{"formula": "cubic AuSc", "sg": "Pm3̄m", "xc": "vdW-DF2", "volume of the conventional unit cell (Z = 1) [Å³]": 42.34, "volume per atom [Å³]": 21.17}
{"formula": "rhombohedral Pb₃Si₅", "sg": "R3m", "xc": "DFT (PBE)", "volume of the conventional unit cell (hexagonal axes, 24 atoms) [Å³]": 672.3}
{"formula": "monoclinic NbTaSr₂F₁₄", "sg": "Pm", "xc": "DFT (PBEsol)", "volume of the conventional unit cell [Å³]": 235.7, "number of formula units Z": 1, "volume per atom [Å³]": 13.09}
{"formula": "Sr2NbSnO6", "sg": "I4/m", "xc": "MACE-MPA-0 (machine-learned potential)", "volume of the conventional unit cell (Z = 2) [Å³]": 275.0, "volume per atom [Å³]": 13.75}
{"formula": "monoclinic FeNb₃Ta₂", "sg": "Cm", "xc": "PET-OMat-S (machine-learned potential)", "volume of the conventional unit cell [Å³]": 204.8, "number of atoms in the cell": 12}
{"formula": "hexagonal PtVSi", "sg": "P6₃/mmc", "xc": "DFT (PBEsol)", "volume of the conventional unit cell (Z = 2) [Å³]": 80.96}
{"formula": "monoclinic SmK₃As₂S₈", "sg": "C2/c", "xc": "HSE06 hybrid DFT", "volume of the conventional unit cell [Å³]": 1630, "number of formula units Z": 4}
{"formula": "tetragonal SiGe₅", "sg": "P4̄m2", "xc": "DFT (PBEsol)", "volume of the conventional unit cell [Å³]": 267.4, "number of atoms in the cell": 12}
{"formula": "trigonal GaAl₅As₆", "sg": "P31m", "xc": "PET-OMAD-S (machine-learned potential)", "volume of the conventional unit cell (Z = 1) [Å³]": 274.5, "volume per atom [Å³]": 22.88}
{"formula": "tetragonal SnTiPb₂O₆", "sg": "P4/mmm", "xc": "r2SCAN meta-GGA", "volume of the conventional unit cell [Å³]": 129.3, "number of atoms in the cell": 10}
{"formula": "orthorhombic VGaSe₄", "sg": "Pnc2", "xc": "HSE06 hybrid DFT", "volume of the conventional unit cell (Z = 2) [Å³]": 247.4}
{"formula": "tetragonal ZnPt₅Se", "sg": "P4/mmm", "xc": "DFT (PBEsol)", "volume of the conventional unit cell (Z = 1) [Å³]": 110.3}
{"formula": "tetragonal Al₂Rh₃Mn", "sg": "P4/mmm", "xc": "DFT (PBEsol)", "remark": "not the ground state", "volume of the conventional unit cell (6 atoms) [Å³]": 79.69}
{"formula": "monoclinic Co₄Ru₃NiSi₃Ge", "sg": "Pm", "xc": "HSE06 hybrid DFT", "volume of the conventional unit cell [Å³]": 137.2, "number of formula units Z": 1}
{"formula": "tetragonal InLaAs", "sg": "I4₁md", "xc": "r2SCAN meta-GGA", "volume of the conventional unit cell (Z = 4) [Å³]": 334.7, "volume per atom [Å³]": 27.89}
{"formula": "monoclinic PbCd₃S₂Te₂", "sg": "Pm", "xc": "HSE06 hybrid DFT", "volume of the conventional unit cell (Z = 1) [Å³]": 252.5, "volume per atom [Å³]": 31.57}